Calculated properties

- As2 Bi2 Pd1 Pt7 [I4/mmm]: r2SCAN cell volume (24 atoms) 470.4 Å³
- Hg6SeTe5 [Cm]: PBEsol cell volume (24 atoms) 806.9 Å³
- Ni1 Sc1 [Pm-3m]: HISS cell volume 31.33 Å³, number of formula units Z 1
- AlGa3Sb4 [P-43m]: PBE cell volume 240.4 Å³, number of formula units Z 1
- Mg1 Pb2 Rh4 Sc1 [R-3m]: r2SCAN cell volume (hexagonal axes, Z = 3) 402.7 Å³, volume per atom 16.78 Å³
- K3 Na1 O6 Rh2 [C2/m]: r2SCAN cell volume (24 atoms) 312.5 Å³
- Pb1 Te1 [P63/mmc]: WC cell volume (Z = 2) 165.1 Å³
- Ir2 Sc2 Zn1 [Immm]: PBEsol cell volume 172.2 Å³, number of atoms in the cell 10, volume per atom 17.22 Å³